Computed values

Calculations on tetragonal Bi2ClO4Sm [P4/mmm] with r2SCAN+rVV10 (remark: 4f moments left out) yield a magnetic moment per formula unit of 0.00 μB.

Calculations on triclinic Ba8Bi8In8O48Sr7Ti [P1] with B3LYP yield a magnetic moment per formula unit of 0.00 μB.

Calculations on orthorhombic LiO4RhSi [Imma] with r2SCAN yield a magnetic moment per formula unit of 0.00 μB.

Calculations on tetragonal tin(IV) oxide [I-42d] with r2SCAN yield a magnetic moment per formula unit of 0.00 μB.

With r2SCAN, we obtain for Ti4Sn2C3 [P-3m1] a magnetic moment per formula unit of 0.00 μB.

Calculations on cubic silver hexachlororhenate(IV) [Fm-3m] with PBEsol+SOC (remark: other calculations of this phase find no net moment) yield a magnetic moment per formula unit of 2.83 μB.

Calculations on monoclinic Ca2CoNi3 [C2/m] with HSE06 (remark: doubtful: the cell isn't fully relaxed; another spin order may be lower) yield a magnetic moment per formula unit of 1.41 μB.

With r2SCAN, we obtain for natisite-type lithium vanadyl silicate a magnetic moment per formula unit of 0.00 μB.

Calculations on orthorhombic AgAsS [Pnma] with r2SCAN+rVV10 yield a magnetic moment per formula unit of 0.00 μB.

With revTPSS, we obtain for Pd3Be16Zn5 [P-43m] a magnetic moment per formula unit of 0.00 μB.

With r2SCAN, we obtain for tetragonal GaLa2O6Ti [P4/mmm] (remark: another spin order may be lower) a magnetic moment per formula unit of 0.71 μB.

Calculations on monoclinic Cu3FS [P21] with r2SCAN+rVV10 yield a magnetic moment per formula unit of 0.00 μB.

Calculations on tetragonal HfPd6Sn [P4/mmm] with r2SCAN yield a magnetic moment per formula unit of 0.00 μB.

With HSE12s, we obtain for tetragonal FMnO3Sr2 [P4/nmm] (remark: not the ground state) a magnetic moment per formula unit of 4.00 μB.

Calculations on triclinic K5Na3Nb5O24Ta3 [P1] with r2SCAN yield a magnetic moment per formula unit of 0.00 μB.

Calculations on orthorhombic Mg3O4Zn [Cmmm] with r2SCAN yield a magnetic moment per formula unit of 0.00 μB.

With rev-vdW-DF2, we obtain for rhombohedral H2Hf2N3 [R-3m] a magnetic moment per formula unit of 0.00 μB.

Calculations on tetragonal BrFYb [P4/nmm] with r2SCAN+D4 yield a magnetic moment per formula unit of 0.00 μB.

Calculations on monoclinic FeO3Sb [P2/c] with r2SCAN yield a magnetic moment per formula unit of 0.00 μB.

Calculations on Y2ScRuC4 [Immm] with r2SCAN yield a magnetic moment per formula unit of 0.14 μB.

Calculations on rhombohedral Cr2InO6Ta [R3] with HISS (remark: another spin order may be lower) yield a magnetic moment per formula unit of 2.0 μB.

Calculations on trigonal AuPb2Pd [P-3m1] with r2SCAN yield a magnetic moment per formula unit of 0.00 μB.

Calculations on rhombohedral AlFe3HfNb [R3m] with PBEsol (remark: the magnetic order is undecided) yield a magnetic moment per formula unit of 0.00 μB.

With r2SCAN+rVV10, we obtain for trigonal Cs4Nb20S41 [P3m1] (remark: the magnetic order is undecided) a magnetic moment per formula unit of 0.85 μB.